PET-OMat-S (machine-learned potential) gives SrB$_2$C$_2$ (space group #127) a frequency of the lowest Γ-point optical mode (negative values denote imaginary frequencies) of 118.4 cm-1.